r²SCAN+rVV10 with HSE06 band edges predicts that a TiAl(101)/BaO-ended BaZrO3(001) stack has an electron barrier height of 1.26 eV. r²SCAN+rVV10 with HSE06 band edges gives a Mo(110)/LaScO3(001) stack an electron barrier height of 1.83 eV. r²SCAN with HSE06 band edges gives ScPd2Ga/InGaP2(001) (remark: this method failed its lab check) an electron barrier height of 0.75 eV and a hole barrier height of 0.98 eV. r²SCAN with HSE06 band edges gives Hf5Ga3 on CdSe(000-1) (remark: this method failed its lab check) an electron barrier height of -0.46 eV and a hole barrier height of 1.88 eV.